[r²SCAN+rVV10] PdCd2Br8 (C2/m, no. 12): nearest-neighbour Pd–Br distance = 2.49 Å, nearest-neighbour Cd–Br distance = 2.56 Å
[r²SCAN+rVV10 with HSE06 band edges] P63/mmc Zn(0001) on Immm Sr2PdO3(001) (remark: this method failed a lab check: a barrier's change between two metals on one substrate): barrier height ΦBn = 0.507 eV, barrier height ΦBp = 1.52 eV
[HSE06] FeCoSi (P-62m), Rh substituting for Co, 1 in 9: N(E) within ~0.4 eV of EF = 0.271 states/eV per atom, DOS spin polarization near EF = -15.53 %, cell spin magnetic moment = 32.99 μB, maximum site-projected spin moment = 2.958 μB
[r²SCAN with spin–orbit coupling] pyrochlore Pt2Nd2O7 (remark: The undoped crystal's own electrons and holes change the coefficient by 10 μV/K or more up to 10¹⁸ per cm³ at 900 K, and the second set's often at heavier doping and lower temperature too. Those values hang on the gap, and on giving electrons and holes the same relaxation time. r2SCAN usually makes a gap too narrow. In the DFT code and without spin-orbit coupling, HSE06 gives these bands a gap of 2.67 eV; The holes are so heavy that they may hop rather than move in bands, which the calculation assumes): ratio of electrical conductivity to relaxation time at 900 K without doping = 0.0065 ×10¹⁸ per Ω m s
[r2SCAN] YInWO6 (P42nm): in-plane electron effective mass m*ab = 2.8 m_0, effective electron mass in the c direction = 1.4 m_0
[rVV10+U] Pr2ZnSi (P4/mmm): mean Fermi speed = 3.228 10⁵ m/s, DOS spin polarization near EF = -4.08 %, maximum site-projected spin moment = 2.000 μB
[r2SCAN] RuMgLa2Sr2O8 (P4/mmm, no. 123): mean Bader charge on strontium atoms = 1.58 e, mean Bader charge on lanthanum atoms = 2.10 e, mean Bader charge on magnesium atoms = 1.73 e, mean Bader charge on ruthenium atoms = 1.81 e, mean Bader charge on oxygen atoms = -1.36 e
[r²SCAN+rVV10] C8H18BrLiN2O4 (Fdd2, no. 43): absolute value of eQV_zz/h at the nitrogen nucleus = 1.67 MHz, highest nuclear quadrupole resonance frequency of nitrogen = 1.27 MHz, principal EFG component Vzz at the Br site = -1.47 ×10²¹ V/m², (Vxx − Vyy)/Vzz at the Br site = 0.37, absolute value of eQV_zz/h at the bromine nucleus = 10.9 MHz, highest nuclear quadrupole resonance frequency of bromine = 5.60 MHz
[r2SCAN] Zn3Ag9Ba (C2/m, no. 12): real part of the dielectric function at 633 nm = -18, ε2 at 633 nm = 11
[r²SCAN with spin–orbit coupling] orthorhombic inverse perovskite Sr3SiO (remark: The undoped crystal's own electrons and holes change the coefficient by 10 μV/K or more up to 10¹⁸ per cm³ at 600 K and up to 10¹⁹ at 900 K, and the second set's often at heavier doping and lower temperature too. Those values hang on the gap, and on giving electrons and holes the same relaxation time. r2SCAN usually makes a gap too narrow. HSE06 gives these bands a gap of 0.71 eV): intrinsic carrier density at room temperature = 3.5e+14 cm⁻³, intrinsic carrier density at 600 K = 1.9e+17 cm⁻³, intrinsic carrier density at 900 K = 2.3e+18 cm⁻³
[r²SCAN with spin–orbit coupling] FeAs4 (C2/m, no. 12), hole carriers (remark: The undoped crystal's own electrons and holes change the coefficient by 10 μV/K or more up to 10¹⁸ per cm³ at 300 K, up to 10¹⁹ at 600 K and up to 10²⁰ at 900 K, and the second set's often at heavier doping and lower temperature too. Those values hang on the gap, and on giving electrons and holes the same relaxation time. r2SCAN usually makes a gap too narrow. HSE06 gives these bands a gap of 0.66 eV): (S²σ/τ)_max at room temperature = 7.9 ×10¹⁰ W/(m K² s), (S²σ/τ)_max at T = 600 K = 18 ×10¹⁰ W/(m K² s), (S²σ/τ)_max at T = 900 K = 33 ×10¹⁰ W/(m K² s)
[r²SCAN+U] Cu5MnO4 (C2/m): average volume per atom = 12 Å³ per atom
[a learned potential, harmonic, on a structure that the potential relaxed and DFT didn't] HfGeS3 (Pnma, no. 62): lowest zone-center optical phonon frequency (MLIP, imaginary shown as negative) = 27 cm^-1, highest Γ-point phonon frequency without LO-TO splitting (machine-learning potential) = 349 cm^-1, lowest phonon frequency at cell-doubling wavevectors from a machine-learning potential (negative if imaginary) = 19 cm^-1, largest imaginary phonon frequency from a machine-learning potential (given as negative, 0 if none) = 0 cm^-1, phonon ω_max (MLIP) = 349 cm^-1, average phonon frequency from a machine-learning interatomic potential = 203 cm^-1
[r2SCAN] Sn3ZnMg4 (P4/mmm, no. 123): per-atom electron population of the occupied Zn(3d) states = 10, occupied Zn 3d band center relative to the Fermi level = -7.62 eV, per-atom electron population of the occupied Sn(5s) states = 1.7, occupied Sn 5s band center relative to the Fermi level = -7.17 eV, per-atom electron population of the occupied Sn(5p) states = 3.3, occupied Sn 5p band center relative to the Fermi level = -3.11 eV
[PBEsol] BiSnBa2O6 (Fm-3m, no. 225): N(E) within ~0.2 eV of EF = 0.110 states/eV per atom, arithmetic mean of the Voigt and Reuss shear moduli = 75.48 GPa, Young's modulus (Voigt–Reuss–Hill average) = 190.3 GPa, elastic stiffness constant C11 = 261.5 GPa, elastic stiffness constant C12 = 68.18 GPa, elastic stiffness constant C44 = 63.93 GPa
[r2SCAN] HgTe (mercury telluride) (P63/mmc, no. 194), pressure: 0.5 GPa (remark: doubtful: it relaxed to a cell whose proportions differ from the given one's by over 8%): calculated bandgap = 0.0 eV; vs measured: HgTe (phase not stated) at ambient pressure: band gap = 0.0 eV (zero-gap material)
[r²SCAN+rVV10] C18H14BrN3O2S (P-1): mean Bader charge on carbon atoms = 0.20 e, mean Bader charge on hydrogen atoms = 0.10 e, mean Bader charge on oxygen atoms = -1.18 e, mean Bader charge on nitrogen atoms = -0.96 e, mean Bader charge on sulfur atoms = 0.36 e, mean Bader charge on bromine atoms = -0.13 e
[r²SCAN+rVV10 shifted to the HSE06 gap] Y2DyK3Se6 (C2/m, no. 12): index of refraction at 589 nm for light polarized perpendicular to the ab-plane = 2.30, a-axis refractive index at 589 nm = 2.45, refractive index nb at 589 nm = 2.45
[r2SCAN] Co6NbSc5 (Immm, no. 71) (remark: metallic, and in good metals electrons carry most of the heat): Pugh's ratio B/G = 1.61, longitudinal sound velocity = 5.94 km s⁻¹, vt = 3.47 km s⁻¹, vm = 3.84 km s⁻¹, ΘD = 461 K, glass limit of κ_lat = 1.2 W/m·K
[r2SCAN] Er5Au2Sb (I4/mcm): principal EFG component Vzz at the Sb site = -6.12 ×10²¹ V/m², (Vxx − Vyy)/Vzz at the Sb site = 0.00, absolute value of eQV_zz/h at the antimony nucleus = 80.4 MHz, highest nuclear quadrupole resonance frequency of antimony = 24.1 MHz
[r2SCAN] HgMoO4 (mercury(II) molybdate) (C2/c, no. 15): calculated bandgap = 2.6 eV
[r2SCAN] Pd2SmGe2 (I4/mmm, no. 139): plasma frequency = 5.45 eV, Fermi velocity vF (rms) = 6.82 ×10⁵ m/s, figure of merit ρ0λ = 11.8 ×10⁻¹⁶ Ω m², ħω_p,min = 4.67 eV, plasma frequency along the direction where it is highest = 6.76 eV, figure of merit ρλ along the optimal transport axis = 8.13 ×10⁻¹⁶ Ω m²
[G0W0 from r²SCAN] Ca8N5 (F-43m, no. 216): G0W0 electron lifetime at 2 eV = 24.1 fs, G0W0 electron inelastic mean free path at 2 eV = 3.2 nm, G0W0 electron inelastic mean free path at 5 eV = 0.8 nm, inelastic lifetime τ of 2 eV holes in the G0W0 approximation = 4.4 fs, inelastic mean free path (IMFP) of 2 eV holes from G₀W₀ = 0.51 nm
[r2SCAN] NdPt4Ge12 (Im-3): mean Bader charge on neodymium atoms = 1.67 e, mean Bader charge on platinum atoms = -1.01 e, mean Bader charge on germanium atoms = 0.20 e
[HSE06] C18H15CrNO3 (P-1, no. 2): calculated bandgap = 4.0 eV
[PBEsol] Al2AuAg (Pm, no. 6), (1,1) superlattice: average volume per atom = 17 Å³ per atom
[rigid-ion Morse (force field)] magnesium metagermanate ilmenite, (10-10) in-plane biaxial strain of +3%: lowest zone-centre optic mode frequency (negative when imaginary) = 177.8 cm^-1
[r²SCAN+rVV10] CaF2 (111) [Fm-3m]/ML HfSe2 interface (remark: this method missed its lab check): high-frequency relative permittivity ε∞ of the film normal to the interface = 2.21
[r2SCAN] SnSc4SiC2 (P-6m2, no. 187): E_f = -0.7 eV atom⁻¹
[PBEsol] CoRh4Zr5 (P4/mmm, no. 123): E_f = -0.7 eV atom⁻¹
[r2SCAN] AlSrIO6 (P-31c, no. 163): calculated minimum direct band gap = 3.84 eV, calculated energy gap including spin-orbit interaction = 3.78 eV
[r2SCAN] La3LiGeS7 (P63, no. 173): per-atom electron population of the occupied La(5d) states = 1.7, per-atom electron population of the occupied La(4f) states = 0.2, centre of gravity of the occupied La 4f states with respect to the top of the valence band = -1.36 eV, per-atom electron population of the occupied Ge(4s) states = 1.2, centre of gravity of the occupied Ge 4s states with respect to the top of the valence band = -9.96 eV, per-atom electron population of the occupied Ge(4p) states = 2.2